At the vdW-DF2 level, CSe (Pnma) shows a volume of 31.1 Å³ per atom.
According to r²SCAN, Sr4Ag3In (Pmm2) has a permittivity at 633 nm (ε1) of -7.5 and a permittivity at 633 nm (ε2) of 8.9.
According to r²SCAN, cubic perovskite AgMgF3 (Pm-3m) has a mean electron mass of 0.48 electron masses.
According to r2SCAN with spin–orbit coupling, holes in Cu2MgSn3S8 (R-3m) (remark: The undoped crystal's own electrons and holes change the coefficient by 10 μV/K or more up to 10¹⁸ per cm³ at 600 K and up to 10¹⁹ at 900 K, and the second set's often at heavier doping and lower temperature too. Those values, of which some even have their sign reversed, hang on the gap, and on giving electrons and holes the same relaxation time. r2SCAN usually makes a gap too narrow. HSE06 gives these bands a gap of 1.40 eV) has a highest power factor over relaxation time (300 K) of 39 ×10¹⁰ W/(m K² s), a highest power factor over relaxation time (600 K) of 52 ×10¹⁰ W/(m K² s) and a highest power factor over relaxation time (900 K) of 55 ×10¹⁰ W/(m K² s).
At the r²SCAN level, Ti4W (I4/m) (remark: without LO-TO splitting) shows a top optical phonon of 266 cm⁻¹.
At the r2SCAN with HSE06 band edges level, S at the F position in SrYF5 (C2/c) (4e Wyckoff site, (x, y, z) = (0, 0.88, 0.25)) (remark: further charges may be stable) shows a transition level above valence band (+3/+1) of 2.82 eV, a transition level below conduction band (+3/+1) of 6.67 eV, a transition level above valence band (+1/0) of 3.78 eV, a transition level below conduction band (+1/0) of 5.71 eV, a transition level above valence band (0/-1) of 4.45 eV and a transition level below conduction band (0/-1) of 5.03 eV.
According to r2SCAN with HSE06 band edges, a native Te interstitial in Y6TeO12 (R-3) (Δμ at the growth limit of lowest defect ΔHf) (remark: further charges may be stable) has a formation energy with Fermi level at valence band top (charge +6) of -5.75 eV, a formation energy with Fermi level at valence band top (charge +5) of -3.94 eV, a formation energy with Fermi level at valence band top (charge +4) of -3.32 eV, a formation energy with Fermi level at valence band top (charge +3) of -0.82 eV and a formation energy with Fermi level at valence band top (charge +2) of 1.02 eV.
At the HSE06 level, GaNbO4 (Cmcm) shows a theoretical band gap of 5.21 eV.
At the PBEsol level, Zr4MnFe3 (P4/mmm) shows a density of 7.959 g/cm³, a mean distance to the nearest neighbour of 2.696 Å, a lattice constant a of 3.128 Å, a lattice constant c of 12.52 Å and a mean distance from Zr to its 8 nearest neighbours of 2.710 Å.
According to r2SCAN+rVV10, Er2TeSe (R3m) (remark: only rough, in a semimetal) has a ratio of the second-greatest to the greatest of the three principal plasma energies of 1.
According to r2SCAN with HSE06 band edges, a Na-on-Cu antisite in Na2CuH3 (Cmce) (equilibrated with the crystal's decomposition phases) has a formation energy with Fermi level in mid gap of 0.93 eV.
According to MGGAC, Ni6CoSi7 (P4/mmm) (-1.5% isotropic strain within the (100) plane) has a density of states within about 0.4 eV of the Fermi level of 0.318 states/eV per atom.
At the r2SCAN with HSE06 band edges level, an O monovacancy in Ag2ScInO4 (P-3m1) (2d (1/3, 2/3, z) with z = 0.08) (remark: further charges may be stable) shows a transition level above valence band (+2/+1) of 0.93 eV, a transition level below conduction band (+2/+1) of 1.24 eV, a transition level above valence band (+1/0) of 1.55 eV and a transition level below conduction band (+1/0) of 0.62 eV.
According to r²SCAN, Ti5In2Ga (I4/mmm) has a mean Bader basin volume (Ti) of 14.3 Å³, a mean Bader basin volume (In) of 23.9 Å³ and a mean Bader basin volume (Ga) of 23.2 Å³.
At the r²SCAN level, SmBi2O4I (P4/mmm) shows a strongest infrared line of 257 cm-1, a strongest infrared line's intensity of 5198 km/mol, a total infrared intensity of 7830 km/mol and a highest polar longitudinal frequency of 513 cm-1.
At the r2SCAN+U level, Bi2Cu(SeO3)4 (P21/c) shows a quadrupole coupling size (Cu) of 68.4 MHz and a highest NQR line (Cu) of 34.2 MHz.
According to r2SCAN+rVV10, sphalerite-type CdSe has a vibrational free energy (50 K) of 21 meV/atom, a vibrational free energy (100 K) of 14 meV/atom, a vibrational free energy (200 K) of -14 meV/atom, a vibrational free energy (298 K) of -53 meV/atom, a vibrational free energy (600 K) of -218 meV/atom and a vibrational free energy (1000 K) of -496 meV/atom.
According to HSE06, Na2Mg2O3 (P21/c) has a theoretical band gap of 4.22 eV.
According to r²SCAN, Na4Rh3IrS8 (R-3m) has a nearest neighbours (Ir–S) of 2.40 Å, a nearest neighbours (Rh–S) of 2.40 Å and a nearest neighbours (Na–S) of 2.84 Å.
At the r²SCAN level, Rb2Nb(IO3)6 (R-3) shows a field gradient Vzz (Rb) of 2.77 ×10²¹ V/m², a field gradient's asymmetry (Rb) of 0.05, a quadrupole coupling size (Rb) of 8.93 MHz, a highest NQR line (Rb) of 4.47 MHz, a field gradient Vzz (Nb) of -11.2 ×10²¹ V/m² and a field gradient's asymmetry (Nb) of 0.70.
According to r2SCAN+rVV10 with HSE06 band edges, Zr at the La position in BaLaAuTeSe2 (Cmcm) (Δμ at the growth limit of lowest defect ΔHf) (remark: further charges may be stable) has a formation energy with Fermi level at valence band top (charge +1) of 0.22 eV, a formation energy with Fermi level at valence band top (charge 0) of 1.35 eV and a formation energy with Fermi level at valence band top (charge -1) of 3.24 eV.
According to r2SCAN shifted to the HSE06 gap, Li2HgRhF8 (Cmmm) has a refractive index at long wavelengths of 1.70, an electronic permittivity of 2.90, a refractive index at 589 nm of 1.72, a birefringence at long wavelengths of 0.158, a birefringence at 589 nm of 0.383 and an onset of direct absorption at 1 per μm of 2.03 eV.
According to PBEsol, Hf3Ru4Zn (R-3m) (+2% isotropic strain within the (0001) plane) has a volume of 16.0 Å³ per atom.
According to r2SCAN+rVV10, AcSbS3 (I4/mcm) has a density of 5.72 g/cm³, an energy above competing phases of 162 meV/atom, a cohesive energy of 4.45 eV/atom and a states at Fermi level of 0.01 per eV per atom.
At the r²SCAN level, Hg4SiS6 (Cc) shows a bulk modulus of 40 GPa.
According to r²SCAN, hcp Cu has a daylight through a 10 nm film of 30 %, a width of hyperbolic range of 0.00 eV and a mean interband ε2 from 800 to 2500 nm of 0.97.
At the PBEsol level, TaAg2Al2Ge (I4/mmm) shows a lowest optical phonon at the zone centre (negative if imaginary) of -43.71 cm⁻¹.
At the r²SCAN level, La2SiO4Se (Pbcm) shows an energy above hull of 0.0 meV/atom, a cohesive energy of 6.64 eV/atom and a density of 5.74 g/cm³. In the lab, it shows a density of 5.813 g/cm³ (orthorhombic, single crystal, 111 K, calculated from X-ray cell).
At the r²SCAN level, Tl2MnInO6 (P1) shows a log moment slope with log volume of 0.40 and a hydrostatic bulk modulus of 130 GPa.
At the r²SCAN level, La2CuO4(001) surface (Cmce) (terminated by a half-occupied layer of O over O) shows an outer atoms move out from slab middle (O) of -0.29 Å.
At the r²SCAN level, Nb3P (I-4) shows a resistivity at 300 K of a square wire 8 nm wide in r2SCAN, with any correction for spin-orbit coupling of 253.7 μΩ cm, a Drude lifetime of the electrons at 300 K in r2SCAN, with any correction for spin-orbit coupling of 6.4 fs, a phonon-limited resistivity at 77 K by Ziman's formula in r2SCAN, with any correction for spin-orbit coupling of 37.22 μΩ cm, a plasma energy in r2SCAN, with any correction for spin-orbit coupling of 1.71 eV, a rise of the phonon-limited resistivity with temperature at 300 K of 0.370 % per K and a ratio of the highest to the lowest resistivity by direction in r2SCAN, with any correction for spin-orbit coupling of 1.20.
According to r²SCAN, Hg4STe3 (P-43m) (+1.5% isotropic strain within the (001) plane) has a volume of 33.3 Å³ per atom.